DFT results

* Rh₃PdIn₄ (space group R3̄m, No. 166): r²SCAN (remark: elastically unstable) second-order elastic constant C11 230 GPa, second-order elastic constant C12 145 GPa, second-order elastic constant C13 108 GPa, second-order elastic constant C33 264 GPa, second-order elastic constant C44 -0.2 GPa, second-order elastic constant C14 -54.0 GPa